| Compound | Space group | System | Method | Remark | Result |
|---|---|---|---|---|---|
| Sn4TeS7 | No. 160 | constrained to the Mo4TeS7 lattice | HSE | - | theoretical electronic band gap 0.00 eV |
| AlVO4 | Cmcm | (110) surface, 13.6 Å film | WC | doubtful: it includes the strain energy of another functional's geometry | surface energy γ 1.48 J/m^2 |